Simulation summary

r2SCAN gives N6NiSc2Ti3 (C2/m) a conventional cell volume (Z = 4) of 513.1 Å³.
PBE predicts that BaNiAs (P213) has a volume of the unit cell (Z = 4) of 282.6 Å³ and a volume per atom of 23.55 Å³.
PBE gives C5Lu3V3 (P63/mmc) a unit cell volume of 290.2 Å³ and a number of formula units Z of 2.
PBEsol gives KRhSe2 (R-3m) a unit cell volume (hexagonal axes) of 266.9 Å³, a number of atoms in the cell of 12 and a volume per atom of 22.25 Å³.
PBEsol predicts that AlMgPtRh (F-43m) has a volume of the unit cell of 225.4 Å³ and a number of formula units Z of 4.
PBEsol predicts that SnGeSe2 (P4/mmm) has a volume of the conventional unit cell (4 atoms) of 95.79 Å³.
GFN1-xTB (tight binding) predicts that SiGe3 (I-42d) has a unit-cell volume of 379.6 Å³, a number of formula units Z of 4 and a volume per atom of 23.72 Å³.
PBEsol predicts that FePd6Pt (P4/mmm) has a volume of the unit cell (8 atoms) of 115.0 Å³.
LDA predicts that NbAsS (Immm) has a volume of the conventional unit cell of 201.1 Å³ and a number of formula units Z of 4.
rMS-RPBEl predicts that BaLaSi2Zn2 (P-3m1) has a unit cell volume (6 atoms) of 148.5 Å³ and a volume per atom of 24.76 Å³.
HSE06 predicts that Al5As4Ga3P4 (Cm) has a unit cell volume of 710.5 Å³ and a number of atoms in the cell of 32.
r2SCAN predicts that SrRu2Ge2 (Fddd) has a unit cell volume of 819.6 Å³, a number of atoms in the cell of 40 and a volume per atom of 20.49 Å³.